First-principles data

## monoclinic Ti2GeSi (P21/m), dilute W solute
r2SCAN results
solution energy of W: 0.46 eV
solution enthalpy ΔH_sol of W at the solid solubility limit: 0.87 eV
volume change per W solute atom: -2.5 Å^3